Calculated properties

r2SCAN+rVV10 gives triclinic CrPSe4 (P-1, No. 2) a bulk elastic modulus of 20 GPa.
HSE12s predicts that cubic IrTi3 (Fm-3m, No. 225) (remark: without LO-TO splitting) has a highest phonon wavenumber at q = 0 (without LO–TO splitting) of 232 cm-1.
r2SCAN gives monoclinic BaRh2Se4O12 (P2/c, No. 13) a pressure coefficient of the band gap dE_g/dP of 42.4 meV/GPa, a theoretical dE_g/d ln V of -2.53 eV, a theoretical V(∂E_g^dir/∂V) of -0.95 eV and an inverse volume compressibility of 59.6 GPa.
HSE06+SOC predicts that trigonal Zn2CaP2 (P-3m1, No. 164) has a Seebeck coefficient along a at zero doping and T = 900 K of -286 μV K⁻¹ and a Seebeck coefficient along c at zero doping and T = 900 K of 552 μV K⁻¹.
r2SCAN+rVV10 gives tetragonal In2ZnSe4 (P-42m, No. 111) a pressure coefficient of the band gap dE_g/dP of 57.4 meV/GPa, a theoretical dE_g/d ln V of -2.44 eV, a theoretical V(∂E_g^dir/∂V) of -2.44 eV and an inverse volume compressibility of 42.5 GPa.
r2SCAN predicts that orthorhombic ZnMg2SrF8 (Cmmm, No. 65) has a mean net atomic charge of Sr from Bader analysis of 1.71 e, a mean net atomic charge of Mg from Bader analysis of 1.80 e, a mean net atomic charge of Zn from Bader analysis of 1.53 e and a mean net atomic charge of F from Bader analysis of -0.85 e.
r2SCAN predicts that monoclinic Ca4Sr2Ba3 (C2/m, No. 12) has an enthalpy of formation of 0.0 eV/atom.
r2SCAN+rVV10 predicts that MnTe2S6 (C2/m) has a √⟨u²⟩ per Cartesian component for Mn at 0 K of 0.044 Å, a √⟨u²⟩ per Cartesian component for Te at 0 K of 0.044 Å and a √⟨u²⟩ per Cartesian component for S at 0 K of 0.056 Å.